DFT results

Task: estimate the hybrid DFT (HSE06) result for In2Zr3Te6 [C2/m].
Answer: calculated band gap 0.0 eV